euclase (BeAlSiO₅H) by PBE+D3 → unit-cell volume 315.0 Å³, number of atoms in the cell 36, volume per atom 8.750 Å³
zirconium silicon sulfide in P4/nmm, no. 129 by LDA → unit cell volume 97.25 Å³, number of formula units Z 2
Mo4Se5Te3 in P3m1 by PBE+D3(BJ) → cell volume V 254.6 Å³, number of formula units Z 1
LaLi₄Ge₂ in R-3m, no. 166 by r2SCAN → unit cell volume (hexagonal axes) 412.2 Å³, number of atoms in the cell 21, volume per atom 19.63 Å³
Mg2Zr2Al in I4/mmm by r2SCAN → cell volume V 211.4 Å³, number of atoms in the cell 10, volume per atom 21.14 Å³
LaNi12B6 in R-3m by r2SCAN → unit-cell volume (hexagonal axes) 576.5 Å³, number of atoms in the cell 57, volume per atom 10.11 Å³
Be₃Ni₄Si₃ in Pm, no. 6 by PBEsol → unit cell volume 108.1 Å³, number of formula units Z 1
GaSc₂P in Cmcm, no. 63 by r²SCAN+D3(BJ) → unit-cell volume (16 atoms) 305.6 Å³
Ag₅Pd in Cmmm, no. 65 by PET-OMat-S (machine-learned potential) → unit cell volume (12 atoms) 207.8 Å³
OsTi₇Al₁₆O₄₀ in Pmm2, no. 25 by HSE06 → unit-cell volume (Z = 1) 650.2 Å³, volume per atom 10.16 Å³
Mo₂Ta in Cmme, no. 67 by LDA → unit cell volume 189.3 Å³, number of atoms in the cell 12, volume per atom 15.77 Å³
ZrAu₃Te₄ in P-43m, no. 215 by r²SCAN+rVV10 → unit cell volume (8 atoms) 234.5 Å³
Pb₃As₂Te₆ in R-3m, no. 166 by r²SCAN+rVV10 → unit cell volume (hexagonal axes) 1026 Å³, number of atoms in the cell 33
Ti₂MnS₆ in P-3m1, no. 164 by HSE06 → unit cell volume 197.2 Å³, number of formula units Z 1
Ti2NbMo3 in Pm by PET-OMat-S (machine-learned potential) → cell volume V 98.06 Å³, number of atoms in the cell 6
ordered Ta₀.₅Nb₀.₅Si in P-6m2, no. 187 by PET-MAD-S 1.6 (machine-learned potential) → unit cell volume (4 atoms) 83.18 Å³
ordered Mg₀.₄Cd₀.₆O in I-4m2, no. 119 by SevenNet-0 (machine-learned potential) → conventional cell volume (20 atoms) 299.6 Å³
Ni₄La₂GeP₃ in P-4m2, no. 115 by r2SCAN → cell volume V (10 atoms) 157.2 Å³, volume per atom 15.72 Å³
Al₂Pd₂La in I4/mmm, no. 139 by r2SCAN → volume of the unit cell (Z = 2) 200.1 Å³
CaPd2As2P2 in Immm by PBEsol → cell volume 285.6 Å³, number of formula units Z 2
Ti₈O₁₃ in P-1, no. 2 by r2SCAN → cell volume V 229.1 Å³, number of formula units Z 1
CrMoWC₃ in Amm2, no. 38 by SevenNet-l3i5 (machine-learned potential) → unit-cell volume (Z = 2) 118.7 Å³, volume per atom 9.888 Å³
GaScAg₂Se₄ in I-4, no. 82 by PET-MAD-S 1.6 (machine-learned potential) → unit cell volume (16 atoms) 420.3 Å³
CuScSe2 in I-42d by PBEsol+U → volume of the conventional unit cell 381.8 Å³, number of atoms in the cell 16